First-principles data

Formula, Symmetry, System, Functional, θCW (linear response) [K]
Mn₆Co₅Ga, "Cmmm, orthorhombic", transition: Curie, r2SCAN linear response, 859